CaAs (space group No. 189), at 300 K
functional: r²SCAN+rVV10
frequency below which heat is carried (50%): 57 cm-1
frequency below which heat is carried (90%): 133 cm-1

L12 GaFe$_{3}$, at 600 K
functional: r²SCAN
frequency below which heat is carried (50%): 151 cm-1
frequency below which heat is carried (90%): 232 cm-1

CaSn2F6 (space group C2/c), at 300 K
functional: r²SCAN
frequency below which heat is carried (50%): 36 cm-1
frequency below which heat is carried (90%): 158 cm-1

K2NaBP2 (space group C2/m), at 300 K
functional: r²SCAN+rVV10
frequency below which heat is carried (50%): 46 cm-1
frequency below which heat is carried (90%): 124 cm-1

ScLa$_{3}$S$_{6}$ (space group No. 58), at 600 K
functional: r²SCAN
frequency below which heat is carried (50%): 49 cm-1
frequency below which heat is carried (90%): 135 cm-1

ordered Cd$_{0.5}$Zn$_{0.5}$GeAs$_{2}$ (space group No. 82), at 300 K
functional: r²SCAN
frequency below which heat is carried (50%): 34 cm-1
frequency below which heat is carried (90%): 97 cm-1

SnTi$_{2}$ (space group No. 194), at 600 K
functional: r²SCAN
frequency below which heat is carried (50%): 85 cm-1
frequency below which heat is carried (90%): 218 cm-1

AlP (space group P42/mnm), at 300 K
functional: r²SCAN
frequency below which heat is carried (50%): 99 cm-1
frequency below which heat is carried (90%): 197 cm-1

IrSnS (space group No. 14), at 600 K
functional: r²SCAN
frequency below which heat is carried (50%): 50 cm-1
frequency below which heat is carried (90%): 101 cm-1

W$_{2}$VAlO$_{8}$ (space group No. 13), at 600 K
functional: r²SCAN+U
frequency below which heat is carried (50%): 69 cm-1
frequency below which heat is carried (90%): 242 cm-1

WSr$_{2}$N$_{3}$ (space group No. 2), at 300 K
functional: r²SCAN
frequency below which heat is carried (50%): 52 cm-1
frequency below which heat is carried (90%): 146 cm-1

VF$_{4}$ (vanadium(IV) fluoride) (space group No. 14), at 300 K
functional: r²SCAN+U+rVV10
frequency below which heat is carried (50%): 78 cm-1
frequency below which heat is carried (90%): 424 cm-1